At the PBEsol level, Sc2InGaO6 (space group P-6m2) shows a conventional cell volume (10 atoms) of 119.7 Å³.
According to r2SCAN+rVV10, Ti8MgS16 (space group P-3m1, no. 164) has a conventional cell volume of 476.8 Å³ and a number of formula units Z of 1.
At the r2SCAN+D3(BJ) level, CdAs2 (space group P41212, no. 92) shows a conventional cell volume of 646.5 Å³ and a number of atoms in the cell of 24.
According to PBEsol, Ag2RbKO4 (space group Amm2, no. 38) has a conventional cell volume of 319.5 Å³ and a number of formula units Z of 2.
According to r2SCAN, YNaB12 (space group Fm-3m, no. 225) has a conventional cell volume (56 atoms) of 558.9 Å³.
According to mBEEF, CdScCsBr6 (space group P312, no. 149) has a conventional cell volume of 356.8 Å³, a number of formula units Z of 1 and a volume per atom of 39.64 Å³.
According to r2SCAN, MoTi3C4 (space group R-3m, no. 166) has a conventional cell volume (hexagonal axes, Z = 3) of 243.6 Å³.
At the MACE-MPA-0 (machine-learned potential) level, Ga2AlP2Bi (space group Imm2, no. 44) shows a conventional cell volume of 291.9 Å³ and a number of atoms in the cell of 12.